crystal; symmetry; theory; remark; result
Ba2RhAgN (barium rhodium silver nitride); P4/mmm; HSE; -; volume of the unit cell (Z = 1) 126.8 Å³
half-Heusler CoSbTi; F-43m; r2SCAN-L; -; volume of the unit cell (Z = 4) 201.8 Å³
wurtzite CSn; -; PET-OMat-S (machine-learned potential); -; volume of the unit cell (Z = 2) 65.55 Å³
KHSO3; P-1; GGA-PBEsol; -; "volume of the unit cell (Z = 2) 161.9 Å³; volume per atom 13.49 Å³"
intermetallic Zr4PtNi; P4/mmm; HSE; -; "volume of the unit cell 115.2 Å³; number of atoms in the cell 6; volume per atom 19.20 Å³"
Pt2SnO6 (platinum tin oxide); Pm; r²SCAN; -; volume of the unit cell (Z = 2) 224.3 Å³
RbGaO2 (rubidium gallium oxide); Pbca; r²SCAN; -; "volume of the unit cell 1037 Å³; number of atoms in the cell 64"
Hf6Be15B8 (hafnium beryllium boride); Fm-3m; r²SCAN; -; "volume of the unit cell 1188 Å³; number of formula units Z 4"
Mg2MnZnO4 (magnesium manganese zinc oxide); P4mm; SevenNet-l3i5 (machine-learned potential); not the ground state; "volume of the unit cell 81.88 Å³; number of atoms in the cell 8"
Ti6IrS2 (titanium iridium sulfide); P-62m; GGA-PBEsol; -; volume of the unit cell (Z = 1) 132.7 Å³
As3F4O4Sb; P1; HSE06+D3(BJ); -; volume of the unit cell (Z = 1) 204.5 Å³
CdRhF6 (cadmium rhodium fluoride); R-3; GGA-PBEsol; -; "volume of the unit cell (hexagonal axes) 331.3 Å³; number of formula units Z 3"
A-Nd2O3; -; r²SCAN; -; "volume of the unit cell 77.30 Å³; number of atoms in the cell 5"
BaAgBiS3 (barium silver bismuth sulfide); P2_1/m; r²SCAN; -; "volume of the unit cell 317.1 Å³; number of formula units Z 2"
perovskite-type BInSc3; -; PET-OMat-S (machine-learned potential); -; "volume of the unit cell 103.2 Å³; number of atoms in the cell 5; volume per atom 20.64 Å³"
Ti8N5 (titanium nitride); P-4m2; r²SCAN; -; volume of the unit cell (13 atoms) 150.0 Å³